Computed values

Sc2Rh5AlB2 in P4/mbm, holes by r²SCAN + spin-orbit coupling (remark: The undoped crystal's own electrons and holes change the coefficient by 10 μV/K or more up to 10²¹ per cm³ at 300 K, up to 10²¹ at 600 K and up to 10²¹ at 900 K, and the second set's often at heavier doping and lower temperature too. Those values hang on the overlap, and on giving electrons and holes the same relaxation time. r2SCAN can close a real gap. HSE06 gives these bands no gap) → S (300 K, doping 1e+18 cm⁻³) 26 uV/K, S (300 K, doping 1e+19 cm⁻³) 26 uV/K, S (300 K, doping 1e+20 cm⁻³) 25 uV/K, S (300 K, doping 1e+21 cm⁻³) 22 uV/K
PrCoAl<sub>4</sub> in Pmma, #51, holes in the valence band by r²SCAN + spin-orbit coupling (remark: The undoped crystal's own electrons and holes change the coefficient by 10 μV/K or more up to 10²¹ per cm³ at 300 K, up to 10²¹ at 600 K and up to 10²¹ at 900 K, and the second set's often at heavier doping and lower temperature too. Those values, of which some even have their sign reversed, hang on the overlap, and on giving electrons and holes the same relaxation time. In the DFT code and without spin-orbit coupling, HSE06 gives these bands no gap) → S (300 K, doping 1e+18 cm⁻³) -8 uV/K, S (300 K, doping 1e+19 cm⁻³) -8 uV/K, S (300 K, doping 1e+20 cm⁻³) -6 uV/K, S (300 K, doping 1e+21 cm⁻³) 8 uV/K
silicon(IV) selenide (SiSe<sub>2</sub>) in P2<sub>1</sub>/c, #14, holes in the valence band by HSE06 + spin-orbit coupling → S (300 K, doping 1e+18 cm⁻³) 717 uV/K, S (300 K, doping 1e+19 cm⁻³) 518 uV/K, S (300 K, doping 1e+20 cm⁻³) 320 uV/K, S (300 K, doping 1e+21 cm⁻³) 123 uV/K
Ba2ZnAsN in P21/m, holes by r²SCAN + spin-orbit coupling (remark: The undoped crystal's own electrons and holes change the coefficient by 10 μV/K or more up to 10¹⁸ per cm³ at 900 K, and the second set's often at heavier doping and lower temperature too. Those values hang on the gap, and on giving electrons and holes the same relaxation time. r2SCAN usually makes a gap too narrow. HSE06 gives these bands a gap of 1.31 eV) → S (300 K, doping 1e+18 cm⁻³) 511 uV/K, S (300 K, doping 1e+19 cm⁻³) 313 uV/K, S (300 K, doping 1e+20 cm⁻³) 120 uV/K